DFT results

Co₁₅SnC₁₆O₄₈ (R-3), gap: HSE06, wavelength: 589, thickness: 500 / r2SCAN+U with independent particles and HSE06's gap, at 589 nm / refractive index at 589 nm (for photon energies below the direct gap) 1.87 / birefringence Δn at 589 nm for a photon energy below the direct gap 0.238
YCu₅(10-10) on top of CaCO₃(10-14) / r2SCAN+rVV10 / closest atomic contact across the interface 2.29 Å / interfacial dipole energy 0.31 eV
Al₉Cr₂Ca (P6/mmm) / DFT (r2SCAN) / EFG tensor eigenvalue V_zz for Ca 3.50 ×10²¹ V/m² / Ca-site field-gradient asymmetry parameter 0.00 / absolute value of eQV_zz/h at the calcium nucleus 3.45 MHz / highest nuclear quadrupole resonance frequency of calcium 0.740 MHz / EFG tensor eigenvalue V_zz for Cr 1.19 ×10²¹ V/m² / Cr-site field-gradient asymmetry parameter 0.00
TaRu3 (Imm2) / DFT (r2SCAN) / EFG tensor eigenvalue V_zz for Ta 7.13 ×10²¹ V/m² / Ta-site field-gradient asymmetry parameter 0.82 / absolute value of eQV_zz/h at the tantalum nucleus 547 MHz / highest nuclear quadrupole resonance frequency of tantalum 109 MHz
CuRhLa₂Ge₂ (P-6m2) / DFT (r2SCAN) / ε_2^inter(0.5 eV) 34 / ε_2^inter(0.75 eV) 41 / ε_2^inter(1 eV) 48 / ε_2^inter(1.25 eV) 22 / ε_2^inter(1.5 eV) 21 / ε_2^inter(2 eV) 8.1
O₆₂.₅Al₂₅Si₁₂.₅ glass, oxygen-site vacancy, site average / hybrid DFT (HSE06) (remark: this method missed its lab check; a learned potential made the glass; HSE06 spreads holes too much in silica) / -2 → -1 charge transition level above the valence band top, atoms fixed in the relaxed structure of charge state -2 3.31 eV / vertical CTL (-2 → -1) depth from the CBM 2.43 eV
Al₃NiIr₂Ti₃ (P-62m), (0001) in-plane biaxial strain of +1.5% / DFT (r2SCAN) / lowest q = 0 optical phonon frequency ν_opt (minus sign if imaginary) 95.70 cm⁻¹
ZrSHBr (R3m), 2D slab, N = 2 layers / r2SCAN+D3(BJ)-ATM / cleavage energy 0.4 J/m²
GeSb₂Te₄(0001)/CaMg₂Bi₂(0001) stack / r2SCAN+rVV10 with HSE06 band edges / valence band lineup (GeSb₂Te₄ measured from CaMg₂Bi₂) -0.919 eV / conduction band lineup (GeSb₂Te₄ measured from CaMg₂Bi₂) -1.26 eV
Al5C3N (P63mc), N vacancy, in the growth that favours it most / r2SCAN with HSE06 band edges (remark: further charges may be stable) / E_form (E_F at midgap) 1.24 eV
Sr₄As₂O(101) on top of Zn₂PN₃(100) / r2SCAN+rVV10 / interfacial work of separation 1.17 J/m² / closest atomic contact across the interface 1.92 Å / interfacial dipole energy -1.49 eV
AuTi₂ZrN (P4/mmm) / DFT (r2SCAN) / absorptive part ε_2 of the interband dielectric function averaged from 800 to 2500 nm 28